compound	symmetry	system	method	remark	result
intermetallic MnPd5Cu2	I4/mmm, no. 139	-	r2SCAN meta-GGA	-	N(EF) 0.59 per eV per atom
ordered Sb2Se0.75S2.25	P-1, no. 2	(011)-oriented surface, top layer 2 S, then Se, from the bulk band edges	r2SCAN+rVV10	-	E_vac − E_VBM 6.01 eV
LiPaO3	R3c	-	HSE06 hybrid DFT	-	calculated direct gap Eg^dir 5.25 eV
cubic yttrium sesquioxide	-	gallium dopant on an yttrium site (GaY), site 8a at 0 0 0	r2SCAN with HSE06 band edges	-	full width at half maximum of the emission band at 300 K for hole capture at charge -2 0.69 eV
manganese thiophosphate	C2/m, no. 12	-	r2SCAN+rVV10	-	enthalpy of formation -0.67 eV per atom
strontium gallium arsenide Sr3Ga2As4	C2/c, no. 15	p-type carriers	HSE06 with spin–orbit coupling	-	thermopower at 900 K for a doping level of 1e+18 cm⁻³ 522 μV K⁻¹; thermopower at 900 K for a doping level of 1e+19 cm⁻³ 327 μV K⁻¹; thermopower at 900 K for a doping level of 1e+20 cm⁻³ 156 μV K⁻¹; thermopower at 900 K for a doping level of 1e+21 cm⁻³ 61 μV K⁻¹
Mg2IrCu	Fm-3m	-	r2SCAN meta-GGA	-	dNN(Mg–Cu) 2.68 Å; dNN(Mg–Ir) 2.68 Å
intermetallic ErAu5	F-43m, no. 216	-	MS1	-	mean atomic volume 18.8 Å³/atom
Ag6GeO4(SeO4)	I4_1/amd, no. 141	-	r2SCAN meta-GGA	without LO-TO splitting	highest Γ-point phonon frequency 855 cm-1
PtS6F2	C2/m, no. 12	on the lattice of NiS6F2	rVV10	-	lowest zone-center optical phonon frequency (negative if imaginary) 58.30 cm-1
lithium actinium tin selenide LiAcSnSe3	P2_1/m, no. 11	-	r2SCAN+rVV10	-	dNN(Li–Se) 2.56 Å; dNN(Sn–Se) 2.80 Å; dNN(Ac–Se) 3.15 Å
zinc beryllium telluride Zn3BeTe4	I-42m, no. 121	-	r2SCAN and r2SCAN+rVV10	-	highest linear electro-optical (Pockels) coefficient 2.94 pm/V; maximum n³r 61.9 pm/V; maximum electro-optic figure of merit n³r/ε (ε along the field) 6.27 pm/V
europium rhodium boride Eu2Rh5B4	Fmmm, no. 69	-	r2SCAN meta-GGA	-	N(EF) 0.46 per eV per atom
SrMg2Bi2	P-3m1	interstitial H	HSE06 hybrid DFT	-	(+/-) level relative to the valence band maximum 0.22 eV; (+/-) level's depth below the conduction band minimum 0.91 eV
intermetallic SrPd3Zn2	P6/mmm, no. 191	-	r2SCAN meta-GGA	-	unscreened Drude plasma energy 5.27 eV; minimum unscreened plasma energy over polarizations 3.62 eV; ħω of the lowest plasmon 8.10 eV; −ε1/ε2 at 633 nm 0.27; solar absorptivity of the opaque material 37 %; fraction of daylight transmitted by a 10-nm-thick film 25 %
Ca5Co3Si4O16	P-1	-	r2SCAN+U shifted to the HSE06 gap	-	static refractive index n(0) 1.71; electronic contribution to the dielectric constant 2.92; real part of the complex refractive index at 589 nm 1.73; zero-frequency electronic birefringence Δn(0) 0.021; Δn at 589 nm 0.023; Abbe no. 54
chromium manganese iridium nitride Cr2MnIrN	Pmm2, no. 25	-	r2SCAN meta-GGA	-	number of electrons in occupied 2p states per N atom 4.3; mean energy of the filled nitrogen 2p states measured from the Fermi level -5.90 eV
Zn2(TeO3)Br2	Pccn, no. 56	-	HSE06 hybrid DFT	-	calculated Eg (1L) 4.71 eV
intermetallic Ti6RhSn2	P-62m, no. 189	-	r2SCAN meta-GGA	-	width of the photon-energy range with hyperbolic dispersion 0.00 eV; ⟨ε2^inter⟩ (800–2500 nm) 32
intermetallic Y8Pd2Ag	C2/m, no. 12	-	r2SCAN meta-GGA	-	enthalpy of formation -0.36 eV per atom
ZnGaAsTe	Pmn2_1, no. 31	-	r2SCAN+rVV10	-	ρ 5.57 g cm⁻³; energy relative to competing phases 35 meV atom⁻¹; E_coh per atom 3.02 eV per atom
K5CuO2S	P4/mmm, no. 123	-	HSE06 hybrid DFT	-	calculated direct gap Eg^dir 2.79 eV; calculated Eg (with SOC) 2.72 eV
MgNi2Al	Fm-3m	-	r2SCAN meta-GGA	-	mean atomic volume 12.5 Å³/atom
YInGa2Br6	R3	-	r2SCAN+rVV10	-	electron effective mass m* 2.00 m_e